Computed values

compound; space group; method; volume of the unit cell (4 atoms) [Å³]; volume per atom [Å³]
Pd3Rh; Pm-3m; SevenNet-l3i5 (machine-learned potential); 60.58; 15.15